First-principles data

Fe$_2$MnO$_4$ (#74) | HSE06 | energy of formation: -1.8 eV/atom; vs measured: Fe2MnO4 (Fd-3m): formation enthalpy -1226.3 kJ/mol (298 K)
LaPd3B (Pm-3m) | r²SCAN | energy of formation: -0.6 eV/atom
Bi$_2$K$_2$Tl (#62) | r²SCAN+rVV10 | energy of formation: -0.4 eV/atom
As$_2$BaInLi (#36) | HSE06 | energy of formation: -0.9 eV/atom
B$_2$F$_7$Na (#15), without spin polarization | GGA-PBE | energy of formation: -2.9 eV/atom
orthorhombic Ba$_2$O$_4$Si | GGA-PBEsol | energy of formation: -3.1 eV/atom; vs measured: formation enthalpy -2272.3 kJ/mol (orthorhombic, 298 K)
Cs$_3$GeNiO$_5$ (#9) | r²SCAN+U | energy of formation: -1.6 eV/atom
Ba$_4$OSb$_2$ (#63) | r²SCAN | energy of formation: -1.8 eV/atom
PdPtI8 (Cmmm) | rev-vdW-DF2 | energy of formation: -0.1 eV/atom
ferroelectric NNaO$_2$ | r²SCAN+rVV10 | energy of formation: -1.0 eV/atom; vs measured: formation enthalpy -358.7 kJ/mol, or -0.9294 eV/atom (298 K)
CaGa$_2$Se$_4$ (#82) | rev-vdW-DF2 | energy of formation: -1.0 eV/atom
MgZnTe2 (R3m) | r²SCAN | energy of formation: -0.8 eV/atom